HSE06 gives Zn3In2MoO9 in Cmcm a volume of the unit cell (60 atoms) of 711.6 Å³.
HSE06 gives LaLuCN2O2 in P3m1 a volume of the unit cell (Z = 1) of 104.6 Å³.